{"compound": "Rh", "space_group": "Fm-3m", "method": "r2SCAN", "unit cell volume (4 atoms) [Å³]": 55.06}
{"compound": "ordered K1.5Rb0.5AuP", "space_group": "Pm, monoclinic", "method": "PBEsol", "unit cell volume (8 atoms) [Å³]": 224.5}
{"compound": "Hf2TiN3", "space_group": "C2/m, monoclinic", "method": "PET-OMat-S (machine-learned potential)", "unit cell volume (12 atoms) [Å³]": 133.0}
{"compound": "CuAg", "space_group": "P-6m2, hexagonal", "method": "EAM (force field)", "unit cell volume (Z = 1) [Å³]": 29.84}
{"compound": "V3W3Ge2", "space_group": "R32, rhombohedral", "method": "PET-OMat-S (machine-learned potential)", "unit cell volume (hexagonal axes) [Å³]": 348.5, "number of formula units Z": 3, "volume per atom [Å³]": 14.52}
{"compound": "Sr2AcSbO6", "space_group": "P21/c", "method": "r2SCAN", "unit cell volume (20 atoms) [Å³]": 312.6, "volume per atom [Å³]": 15.63}
{"compound": "anti-Ruddlesden–Popper Ba4As2O", "method": "r2SCAN+rVV10", "unit cell volume (14 atoms) [Å³]": 454.4}
{"compound": "CrFeSi2", "space_group": "Fm-3m, cubic", "method": "PBEsol", "unit cell volume [Å³]": 174.4, "number of atoms in the cell": 16}
{"compound": "Li2PbTiO4", "space_group": "I-42m, tetragonal", "method": "r2SCAN", "unit cell volume [Å³]": 197.8, "number of formula units Z": 2, "volume per atom [Å³]": 12.36}
{"compound": "SbTeI", "space_group": "R3m, rhombohedral", "method": "HSE06+D3", "unit cell volume (hexagonal axes) [Å³]": 305.4, "number of formula units Z": 3}
{"compound": "L21 MnNi2Si", "method": "MACE-MPA-0 (machine-learned potential)", "unit cell volume (16 atoms) [Å³]": 185.8}
{"compound": "TaWMoRu", "space_group": "F-43m, cubic", "method": "AM05", "unit cell volume (16 atoms) [Å³]": 245.8}
{"compound": "ordered Ba0.5Sr0.5Al4", "space_group": "Cmmm, orthorhombic", "method": "SevenNet-0 (machine-learned potential)", "unit cell volume (20 atoms) [Å³]": 462.3}
{"compound": "NiBiO4", "space_group": "I41md, tetragonal", "method": "PBEsol", "unit cell volume [Å³]": 277.3, "number of formula units Z": 4}
{"compound": "SrCa5O6", "space_group": "C2/m, monoclinic", "method": "rigid-ion Morse (force field)", "unit cell volume (24 atoms) [Å³]": 339.4, "volume per atom [Å³]": 14.14}
{"compound": "Sr3GeO", "space_group": "Imma", "method": "MACE-MPA-0 (machine-learned potential)", "unit cell volume [Å³]": 515.9, "number of formula units Z": 4}
{"compound": "FeGa2Sn", "space_group": "P-421m, tetragonal", "method": "r2SCAN", "unit cell volume [Å³]": 1423, "number of atoms in the cell": 80}
{"compound": "Y2Ni2Si", "space_group": "C2/m, monoclinic", "method": "r2SCAN", "unit cell volume (Z = 2) [Å³]": 177.6}
{"compound": "FePtNi2", "space_group": "R-3m, rhombohedral", "method": "SevenNet-l3i5 (machine-learned potential)", "unit cell volume (hexagonal axes) [Å³]": 150.0, "number of formula units Z": 3}
{"compound": "VPtNi", "space_group": "P-6m2, hexagonal", "method": "r2SCAN", "unit cell volume [Å³]": 38.64, "number of formula units Z": 1, "volume per atom [Å³]": 12.88}
{"compound": "scheelite-type BaWO4", "method": "WC", "unit cell volume [Å³]": 397.3, "number of atoms in the cell": 24}
{"compound": "CdSnCl6", "space_group": "R-3, rhombohedral", "method": "r2SCAN", "unit cell volume (hexagonal axes, Z = 3) [Å³]": 602.3, "volume per atom [Å³]": 25.10}
{"compound": "Sc2CoSnGe", "space_group": "C2/m", "method": "SevenNet-l3i5 (machine-learned potential)", "unit cell volume [Å³]": 376.1, "number of formula units Z": 4}
{"compound": "YSc5N6", "space_group": "P2/m, monoclinic", "method": "r2SCAN", "unit cell volume (12 atoms) [Å³]": 144.1}
{"compound": "In2Ga2Al2SbAs5", "space_group": "P1, triclinic", "method": "MACE-MPA-0 (machine-learned potential)", "unit cell volume (12 atoms) [Å³]": 316.4}
{"compound": "CdScGaSe2Te2", "space_group": "C2, monoclinic", "method": "OFR2", "unit cell volume (14 atoms) [Å³]": 432.0, "volume per atom [Å³]": 30.86}
{"compound": "Pb2SeCTe5", "space_group": "P3m1, trigonal", "method": "rVV10", "unit cell volume [Å³]": 272.1, "number of formula units Z": 1}
{"compound": "Cs2RhCl2Br4", "space_group": "I4/mmm, tetragonal", "method": "PBEsol", "unit cell volume [Å³]": 555.0, "number of formula units Z": 2}
{"compound": "NiCu", "space_group": "P-6m2, hexagonal", "method": "PBEsol", "unit cell volume (Z = 1) [Å³]": 21.56}
{"compound": "y-Y2Si2O7", "method": "r2SCAN", "unit cell volume (Z = 2) [Å³]": 282.7}
{"compound": "Co2Cu2Ag3Al", "space_group": "P4mm, tetragonal", "method": "PBEsol", "unit cell volume (Z = 1) [Å³]": 107.7}
{"compound": "Ag3VO4", "space_group": "C2/c, monoclinic", "method": "r2SCAN+rVV10", "unit cell volume (32 atoms) [Å³]": 450.6}